Computed values

compound	space group	system	theory	remark	electron effective mass m* [m₀]	observed
cubic zinc telluride	-	+2% [111] uniaxial strain	DFT (PBEsol)	-	0.08	unstrained ZnTe (cubic, F-43m): electron mass = 0.122 m_e
BaMg2Sb2	P-3m1	at p = 3 GPa	LAK	-	0.35	-
BaSr2Al3Si3H3	R3	-	DFT (PBEsol)	-	0.26	-
ordered In0.25Ga0.5Al0.25Sb	Pmn2_1	-	r²SCAN+rVV10	-	0.13	-
rock-salt magnesium oxide	-	-	revPBE+D3(BJ)	-	0.35	-
calcite-type scandium borate	R-3c	at p = 3 GPa	DFT-LDA	-	1.36	-
B2AsSb	R3m	-	WC	-	0.30	-
wurtzite zinc oxide	-	+3.6% biaxial (0001) strain at constant perpendicular cell length	r2SCAN meta-GGA	-	0.18	unstrained ZnO (P63mc): electron mass = 0.27 m_e (mean value)
CuAu-I Ga0.5Al0.5As	-	+1.6% strain along [001], no Poisson relaxation	DFT (PBE)	doubtful	0.07	-
GaAl2N3	I4/mmm	+2% uniaxial strain along [100]	revTPSS	doubtful	0.36	-
Ca2ZnN2	I4/mmm	+1.6% isotropic strain within the (001) plane	DFT-LDA	-	1.29	-
B2NP	P-4m2	-	DFT-LDA	-	0.24	-
Al3PAs2	I-4m2	in the Ga3PAs2 lattice	DFT-LDA	doubtful	0.33	-
rutile tin dioxide	-	-	DFT (PBE)	-	0.18	electron mass = 0.3 m_e (density-of-states)
corundum-type In2O3	R-3c	-	DFT (PBE)	-	0.16	In2O3 (Ia-3): electron mass = 0.3 m_e (crystalline)
Cu3LaAl2O6	C2/m	-	revPBE	-	0.64	-
Mg2InSbO6	R3	-	r2SCAN meta-GGA	-	0.34	-
TiSiC2	R3m	-	DFT (PBEsol)	doubtful	0.78	-
ZnWN2	R3m	-	r²SCAN+rVV10	-	0.47	-
rock-salt barium sulfide	Fm-3m	-1.5% isotropic strain within the (111) plane	RPBE	-	0.46	-
ordered MoS0.5Se1.5	P3m1	strained +4.5% in shear between [1-100] and [11-20]	GFN1-xTB (tight binding)	-	0.95	-
lithium oxide (Li2O)	Fm-3m	-	DFT (PBEsol)	-	0.51	-
T2-MgAl2C2	-	+2% strain along [11-20], no Poisson relaxation	DFT (PBEsol)	-	0.36	-
rock-salt lead selenide	Fm-3m	+3.6% [001] uniaxial strain	r2SCAN meta-GGA	-	0.15	unstrained PbSe (Fm-3m): electron mass = 0.07 m_e (300 K)